First-principles data

Sc2ZnGa2 [C2/m, monoclinic] | r²SCAN | EFG V_zz (Zn): 3.67 ×10²¹ V/m² | EFG asymmetry parameter η at the Zn site: 0.43 | absolute value of eQV_zz/h at the zinc nucleus: 10.8 MHz | highest nuclear quadrupole resonance frequency of zinc: 3.14 MHz
Ti2NiIrCu2Al2 [P-4m2] | r²SCAN | EFG V_zz (Al): 0.30 ×10²¹ V/m² | EFG asymmetry parameter η at the Al site: 0.85 | absolute value of eQV_zz/h at the aluminum nucleus: 1.05 MHz | highest nuclear quadrupole resonance frequency of aluminum: 0.286 MHz
InZr2(PO4)3 [R-3c] | r²SCAN | EFG V_zz (In): -4.68 ×10²¹ V/m² | EFG asymmetry parameter η at the In site: 0.00 | absolute value of eQV_zz/h at the indium nucleus: 87.3 MHz | highest nuclear quadrupole resonance frequency of indium: 14.5 MHz | EFG V_zz (Zr): -2.28 ×10²¹ V/m² | EFG asymmetry parameter η at the Zr site: 0.00
Sr2CoCuSn4 [Amm2] | r²SCAN | EFG V_zz (Co): 2.23 ×10²¹ V/m² | EFG asymmetry parameter η at the Co site: 0.36 | absolute value of eQV_zz/h at the cobalt nucleus: 22.7 MHz | highest nuclear quadrupole resonance frequency of cobalt: 4.80 MHz | EFG V_zz (Cu): -1.97 ×10²¹ V/m² | EFG asymmetry parameter η at the Cu site: 0.31
C8H20CdI4N2 [P2/c, monoclinic] | r2SCAN+rVV10 | EFG V_zz (N): -0.56 ×10²¹ V/m² | EFG asymmetry parameter η at the N site: 0.73 | absolute value of eQV_zz/h at the nitrogen nucleus: 0.277 MHz | highest nuclear quadrupole resonance frequency of nitrogen: 0.258 MHz | EFG V_zz (Cd): 3.21 ×10²¹ V/m² | EFG asymmetry parameter η at the Cd site: 0.33
YFeAl11 [C2/m, monoclinic] | r²SCAN | EFG V_zz (Y): -1.41 ×10²¹ V/m² | EFG asymmetry parameter η at the Y site: 0.96 | EFG V_zz (Fe): 1.74 ×10²¹ V/m² | EFG asymmetry parameter η at the Fe site: 0.26
La6Mg2N [Fm-3m] | r²SCAN | EFG V_zz (La): -5.36 ×10²¹ V/m² | EFG asymmetry parameter η at the La site: 0.00 | absolute value of eQV_zz/h at the lanthanum nucleus: 26.7 MHz | highest nuclear quadrupole resonance frequency of lanthanum: 5.72 MHz | EFG V_zz (Mg): 0.00 ×10²¹ V/m² | EFG V_zz (N): 0.00 ×10²¹ V/m²
TiCoNiPt [Pmmm, orthorhombic] | r²SCAN | EFG V_zz (Ti): 1.15 ×10²¹ V/m² | absolute value of eQV_zz/h at the titanium nucleus: 6.85 MHz | highest nuclear quadrupole resonance frequency of titanium: 1.47 MHz | EFG V_zz (Co): 2.89 ×10²¹ V/m² | EFG asymmetry parameter η at the Co site: 0.63